First-principles data

r²SCAN+SOC run on rock-salt scandium monoselenide, Re_Sc, 6.25% Re-doped finished: density of states within about 0.4 eV of the Fermi energy = 0.561 states/eV per atom
r²SCAN shifted to the HSE06 gap run on Zn2NBr (Pna21) finished: static refractive index n(0) = 2.13, clamped-ion dielectric permittivity ε(∞) = 4.55, 589 nm refractive index = 2.20, double refraction at long wavelengths = 0.049, birefringence (λ = 589 nm) = 0.049, Abbe number = 22
DFT-r2SCAN run on Gd₃InN (Pm3̄m, no. 221) finished: scattering efficiency of the most intense Raman band = 0 ×10⁻⁹ per cm per sr, total Raman efficiency S_tot = 0 ×10⁻⁹ per cm per sr
DFT-PBEsol run on Y3CuNi2 (P4/mmm) finished: compression modulus = 88 GPa
vdW-DF2 run on KCuH3 (I4/mmm) finished: frequency of the lowest Γ-point optical mode (negative values denote imaginary frequencies) = 85.57 1/cm
r²SCAN+SOC run on O₉Sc₂Sr₃Te (P3̄m1, no. 164), p-type carriers finished: 600 K Seebeck coefficient when doped to 1e+18 carriers per cubic centimeter = 750 μV K⁻¹, 600 K Seebeck coefficient when doped to 1e+19 carriers per cubic centimeter = 552 μV K⁻¹, 600 K Seebeck coefficient when doped to 1e+20 carriers per cubic centimeter = 358 μV K⁻¹, 600 K Seebeck coefficient when doped to 1e+21 carriers per cubic centimeter = 184 μV K⁻¹
r²SCAN with HSE06 band edges run on stannite-type CuInSe₄Zn₂, F_Se, optimal growth conditions for forming the defect finished: energy of defect formation with the Fermi level at the gap centre = 1.34 eV
r²SCAN+U run on CaMn₂O₉P₂ (Pnma, no. 62) finished: enthalpy of formation = -2.6 eV/atom
PET-MAD-S 1.6 (machine-learned potential) run on Rb₂Se₄Sn₂Sr (C2/m, no. 12) finished: enthalpy of formation = -1.2 eV/atom
DFT-r2SCAN run on InSrZn (P6̄m2, no. 187) finished: reflectivity at 450 nm = 34 %, reflectivity at 550 nm = 54 %, reflectivity at 633 nm = 67 %, reflectivity at 650 nm = 69 %
r²SCAN+rVV10 run on NaTlAl2Cl8 (R-3) finished: bulk-to-shear modulus ratio = 2.09, longitudinal wave speed c_L = 3.13 km/s, S-wave velocity V_S = 1.69 km/s, mean sound velocity v_m = 1.89 km/s, characteristic Debye temperature Θ = 190 K, minimum lattice thermal conductivity κ_min = 0.41 W m-1 K-1
DFT-HSE06 run on F₆KMnV (P312, no. 149), -3% (0001) biaxial strain finished: cell volume per atom = 16 Å³/atom
r²SCAN+SOC run on SSc₂Si (R3̄m, no. 166), electrons as charge carriers (remark: The undoped crystal's own electrons and holes change the coefficient by 10 μV/K or more up to 10²¹ per cm³ at 300 K, up to 10²¹ at 600 K and up to 10²¹ at 900 K, and the second set's often at heavier doping and lower temperature too. Those values hang on the overlap, and on giving electrons and holes the same relaxation time. r2SCAN can close a real gap. HSE06 gives these bands no gap) finished: peak relaxation-time-normalized power factor at 300 K = 1.1 ×10¹⁰ W/(m K² s), peak relaxation-time-normalized power factor at 600 K = 4.0 ×10¹⁰ W/(m K² s), peak relaxation-time-normalized power factor at 900 K = 8.3 ×10¹⁰ W/(m K² s)
HSE06+SOC run on Ba₃Si₄ (P4₂/mnm, no. 136) finished: S_undoped(300 K) = -209 μV K⁻¹, S_undoped(600 K) = -173 μV K⁻¹, S_undoped(900 K) = -180 μV K⁻¹
WC run on As₂Ni₂Sr (I4/mmm, no. 139), +3% (100) biaxial strain finished: density of states within about 0.2 eV of the Fermi energy = 0.610 states/eV per atom
DFT-r2SCAN run on LaMg₃Pt (P2₁/m, no. 11) finished: lightness (L*) = 84, CIE a* = 1, CIELAB b* = 4, CIE 1976 a,b chroma = 4
MACE-MPA-0 (machine-learned potential) run on BaPb₂Te₃ (P3̄m1, no. 164), +1% (0001) biaxial strain finished: E_strained − E_unstrained = 1.192 meV atom⁻¹, average in-plane stress (tensile positive) = 0.495 GPa
DFT-PBEsol run on AlCo₃Mn₂ (P3̄m1, no. 164) finished: cell volume per atom = 11 Å³/atom
DFT-r2SCAN run on Nb₆SbTe (Pm3̄, no. 200), (110)-oriented surface, terminated by SbTe over 2 Nb finished: work function φ = 4.2 eV
DFT-r2SCAN run on Al₅Ta (Cm, no. 8) finished: intrinsic resistivity at 300 K = 12 μΩ cm
DFT-r2SCAN run on CuMoRh₄ (I422, no. 97) finished: density of states within about 0.2 eV of the Fermi energy = 1.097 states/eV per atom
HSE06+SOC run on Br₉Rb₃Sb₂ (P3̄m1, no. 164), p-type carriers finished: 600 K Seebeck coefficient when doped to 1e+18 carriers per cubic centimeter = 599 μV K⁻¹, 600 K Seebeck coefficient when doped to 1e+19 carriers per cubic centimeter = 401 μV K⁻¹, 600 K Seebeck coefficient when doped to 1e+20 carriers per cubic centimeter = 205 μV K⁻¹, 600 K Seebeck coefficient when doped to 1e+21 carriers per cubic centimeter = 44 μV K⁻¹
r²SCAN+rVV10 run on SiC(110) (F4̄3m)/orthorhombic BaTiO₃(100) stack finished: W_sep = 2.48 J/m2, shortest distance across the interface = 1.68 Å, dipole potential step across the interface = 1.81 eV
a dielectric-dependent hybrid+SOC run on KTaO3/Na0.5K0.5NbO3 interface on Na0.5K0.5NbO3(001) finished: valence-band offset (first layer minus the second layer) = -0.207 eV, computed energy gap of the first layer = 3.822 eV, computed energy gap of the second layer = 3.067 eV